DFT results

When SrMgO2 (space group #152) (partner: Ag(111), face: (0 1 2)) is calculated with r²SCAN, the r²SCAN adhesion energy per unit area on silver (111) is 0.77 J/m2.